First-principles data

formula; symmetry; case; theory; remark; result
Ti6W5Rh intermetallic; #71; -; DFT (PBEsol); -; mean atomic volume 15.3 Å³ per atom
BePbZn2S4 (beryllium lead zinc sulfide); #121; -; HSE06 hybrid DFT; without LO-TO splitting; top zone-centre optical mode 511 1/cm
junction between ZnxCd1−xS (x = 0.1875) and Al0.5625Ga0.4375As0.75P0.25, pseudomorphic on Ge(110); -; -; HSE06 + spin-orbit coupling; -; "Ev(Zn0.1875Cd0.8125S) - Ev(Al0.5625Ga0.4375As0.75P0.25) -1.100 eV; computed energy gap of Zn0.1875Cd0.8125S 2.228 eV; computed energy gap of Al0.5625Ga0.4375As0.75P0.25 1.965 eV"
K3Ce2YSe6; C2/m; -; r2SCAN+rVV10; -; computed electronic band gap 1.02 eV
WMo3Te2Se6; #187; -; r2SCAN+rVV10 shifted to the HSE06 gap; -; "refractive index in the long-wavelength limit 3.71; clamped-ion dielectric permittivity ε(∞) 13.8; refractive index at a wavelength of 589 nm 4.51; zero-frequency electronic birefringence Δn(0) 0.782; Δn(589 nm) 1.281; photon energy hν at the 1 per micron onset of direct absorption 1.48 eV"
Zn2SiO4; #121; n-type conduction; HSE06 + spin-orbit coupling; -; "peak τ-scaled power factor σS²/τ at room temperature 2.6 ×10¹⁰ W/(m K² s); peak τ-scaled power factor σS²/τ at 600 K 7.1 ×10¹⁰ W/(m K² s); peak τ-scaled power factor σS²/τ at 900 K 13 ×10¹⁰ W/(m K² s)"
BaSr(SeO4)2; R-3; -; r2SCAN meta-GGA; -; average electron effective mass 0.57 mₑ
Pd7Se2 (palladium selenide); #14; -; r2SCAN meta-GGA; -; "second-order elastic constant C11 169 GPa; second-order elastic constant C12 130 GPa; second-order elastic constant C13 127 GPa; second-order elastic constant C22 200 GPa; second-order elastic constant C23 127 GPa; second-order elastic constant C33 171 GPa"
Y(OH)3; #148; -; HSE06 hybrid DFT; -; "computed minimum vertical gap between the valence and conduction bands 6.85 eV; computed electronic band gap Eg with SOC included 6.71 eV"
V2MnRh3 intermetallic; #65; -; r2SCAN meta-GGA; -; "local magnetic moment on V -1.22 Bohr magnetons; local magnetic moment on Mn 3.62 Bohr magnetons"
Ni2Si(100) contact on SiO2(110) [I-42d]; -; -; r2SCAN+rVV10 with HSE06 band edges; this method failed a lab check: a barrier's change between two metals on one substrate; "φBn 3.68 eV; φBp 4.15 eV"
Sr3CaU2N6 (strontium calcium uranium nitride); #12; -; HSE06 hybrid DFT; -; computed electronic band gap 1.92 eV
AgAuCl4 (silver gold chloride); #15; Cl-site O, crystallographic site 8f, atomic coordinates (0.12, 0.02, 0.41); r2SCAN+rVV10 with HSE06 band edges; -; "number of unpaired electrons (q = +1) 0.00; number of unpaired electrons (q = 0) 1; number of unpaired electrons (q = -1) 0.00"
La5Y3S8 (lanthanum yttrium sulfide); #166; -; r2SCAN meta-GGA; -; "nearest-neighbour Y–S distance 2.79 Å; nearest-neighbour La–S distance 2.88 Å"
Bi2O(PO4); C2/c; -; r2SCAN + spin-orbit coupling; -; "magnitude of the valence-band spin splitting 0.00 meV; valence-band spin-splitting constant 0.00 eV Å; conduction-electron spin splitting 0.00 meV; k-linear conduction-band spin-splitting coefficient 0.00 eV Å"
CuInSeS; #160; -; r2SCAN meta-GGA; -; "nearest-neighbour Cu–S distance 2.33 Å; nearest-neighbour Cu–Se distance 2.40 Å; nearest-neighbour In–Se distance 2.53 Å"
Mg4RhCu; P4/mmm; -; r2SCAN meta-GGA; -; "PDOS(EF) of rhodium 4d orbitals per eV per atom of Rh 0.26; PDOS(EF) of copper 3d orbitals per eV per atom of Cu 0.044"
CsAgCeBr6 (cesium silver cerium bromide); #163; -; r2SCAN+rVV10; -; "energy above hull (E_hull) 62 meV per atom; atomisation energy per atom 3.43 eV/atom; calculated density 3.95 g/cm^3"
ordered Hg0.25Zn0.75Te; #215; -; DFT (PBEsol); doubtful: two programs disagree under PBEsol; "average ε∞ 10.63; long-wavelength refractive index n∞ averaged over polarisation directions 3.261"
ScCuP2 (scandium copper phosphide); #42; -; r2SCAN meta-GGA; -; "unscreened Drude plasma energy 3.41 eV; lowest principal unscreened plasma frequency 1.68 eV; lowest plasmon energy ħω_pl 18.59 eV; opaque-surface solar absorptance α_sol 49 %; luminous transmittance T_lum for a 10 nm thin film 21 %; width of the hyperbolic region 0.19 eV"
ZrRhAs (zirconium rhodium arsenide); #189; -; PET-OMat-S (machine-learned potential); without LO-TO splitting; top zone-centre optical mode 250 1/cm
P63/mmc Be(0001) on P-3m1 PtS2(0001); -; -; r2SCAN+rVV10 with HSE06 band edges; this method failed a lab check: a barrier's change between two metals on one substrate; "φBn 0.674 eV; φBp 0.526 eV"
ZrSiO4 glass; -; holes trapped by the film itself, site-averaged; r2SCAN meta-GGA; "the same calculation in HSE06 failed its lab check; a learned potential made the glass"; "charge-state transition level (2+/+) referenced to the VBM 0.20 eV; charge-state transition level (+/0) referenced to the VBM 0.14 eV; charge-state transition level (2+/0) referenced to the VBM 0.17 eV"
BaLaAgTe2S; #63; -; r2SCAN+rVV10; -; centroid of the occupied S 3p PDOS (E_VBM = 0) -2.64 eV